DFT results

calcium lutetium osmium oxide Ca$_{2}$LuOsO$_{6}$ (P2$_{1}$/c, no. 14) by r2SCAN meta-GGA → ρ 7.17 g/cm³, energy above the convex hull of competing phases -10 meV atom⁻¹, cohesive energy 6.13 eV/atom
cooperite (PtS), at 12 GPa by DFT (PBEsol) → stiffness matrix element C33 423.7 GPa, stiffness matrix element C44 18.71 GPa, Poisson's ratio (Voigt–Reuss–Hill average) 0.443, polycrystalline longitudinal sound velocity 4.556 km/s, transverse elastic wave velocity in the polycrystal 1.463 km/s, Debye temperature (elastic) 192.9 K
CuGaGeTe4 (I-4) by r2SCAN+rVV10 → ρ 5.80 g/cm³, energy above the convex hull of competing phases -7 meV atom⁻¹, cohesive energy 3.24 eV/atom
intermetallic BaPtBi (P$\bar{6}$m2, no. 187), wavelength: 633, thickness: 10 by DFT (PBEsol) → ⟨σ$_{abs}$⟩/V over the 700–1350 nm band for a small sphere in H₂O 3.7 μm² per μm³, mean interband contribution to Im ε between 800 and 2500 nm 13.8
1T-LiTiS2 (P-3m1) by LDA+U → electronic density of states near the Fermi level (within about 0.2 eV) 0.464 states/eV per atom, average band velocity magnitude at E$_{F}$ 4.115 10⁵ m/s
TaZnCN (P63mc) by r2SCAN+rVV10 → ρ 9.82 g/cm³, energy above the convex hull of competing phases 333 meV atom⁻¹, cohesive energy 6.01 eV/atom
CaGeP$_{2}$S$_{6}$ (P2$_{1}$, no. 4) by r2SCAN+rVV10 → lowest Γ-point optical vibrational wavenumber 57 cm^-1, wavenumber of the highest vibrational mode at the Brillouin zone center with TO–LO splitting 643 cm^-1, smallest principal static dielectric constant 12.72
pyrochlore Lu$_{2}$Ge$_{2}$O$_{7}$ by r2SCAN meta-GGA → ΔH$_{f}$ -2.84 eV/atom